First-principles data

Formula & Space group & Method & Bulk modulus [GPa] & measured \\
\hline
La$_4$Cu$_3$O$_4$S$_4$ & I$\bar{4}$2m & r2SCAN & 82 & - \\
Al4AsTe3 & I4/mmm & PBEsol & 66 & - \\
YSc$_4$Zr & Amm2 & PBEsol & 59 & - \\
Nb$_3$Pd & Pm$\bar{3}$n & r2SCAN & 195 & - \\
Dy2O3 & Ia-3 & r2SCAN & 156 & bulk modulus = 150 GPa (293 K) \\
LaCuAlSi$_2$ & I$\bar{4}$m2 & r2SCAN & 97 & - \\
VMn$_3$ & Pm$\bar{3}$m & SevenNet-0 (machine-learned potential) & 261 & - \\
half-Heusler LiZnAs & - & r²SCAN+rVV10 & 63 & - \\
NiAs-type VTe & - & r2SCAN & 66 & - \\
ZrAlGa$_2$ & P4/mmm & SevenNet-l3i5 (machine-learned potential) & 97 & - \\
CrB-type SrGe & - & r2SCAN & 42 & - \\
SrCu(OH)4·H2O & P2/c & r2SCAN & 42 & - \\
In4SbS8 & F-43m & r²SCAN+rVV10 & 52 & - \\
Nb$_2$Ge & Cmce & r2SCAN & 179 & - \\
NaPd$_6$O$_8$ & Pm$\bar{3}$ & r2SCAN & 190 & - \\
TaW$_4$Mo$_3$ & Pmmm & r2SCAN & 288 & - \\
Cu$_3$As & P6$_3$/mmc & r2SCAN & 134 & - \\
Sc2TeSe & R3m & r2SCAN & 78 & - \\
Sr$_4$Pd$_2$Al$_3$ & C2/m & r2SCAN & 34 & - \\
Pd$_2$Si & P4/nmm & PBEsol & 190 & - \\
LaYMn$_2$Al$_6$ & Fm$\bar{3}$m & PBEsol & 93 & - \\
V$_3$SiB$_6$O$_{12}$NI & I$\bar{4}$c2 & r²SCAN+U & 162 & - \\
Y$_5$SiTe$_4$ & I4/m & r²SCAN+rVV10 & 66 & - \\
MgSiAsP & Cc & r2SCAN & 72 & - \\
Fe2O(SO4)2·8H2O & P-1 & r²SCAN+U & 15 & - \\
NiCu$_3$ & Pmmn & r2SCAN & 179 & - \\
gillespite I (BaFeSi$_4$O$_{10}$) & - & r²SCAN+U & 89 & bulk modulus = 62 GPa (gillespite I (tetragonal), single crystal, isothermal, static compression) \\
hexagonal WO$_3$ & P6/mmm & r2SCAN & 194 & WO3 (P21/c): bulk modulus = 27 GPa \\
ordered Ba$_{0.5}$Ca$_{0.5}$CuAg & P$\bar{3}$m1 & PET-OMAD-S (machine-learned potential) & 46 & - \\
C11b MoSi$_2$ & - & vdW-DF2 & 161 & bulk modulus = 191.8 GPa (tetragonal, about 95% dense, 5.991 g/cc) \\
ZnAs & Cm & r2SCAN & 64 & - \\
HoMoN$_2$ & Pnma & r2SCAN & 237 & - \\